crystal  space group  theory  result
Li4TlInBi2  P4/mmm  DFT-r2SCAN  theoretical band gap 0.00 eV
Cr3S4  Fd-3m  DFT-r2SCAN  wavelength (dip in reflectance) 460 nm; reflectance (dip in reflectance) 21 %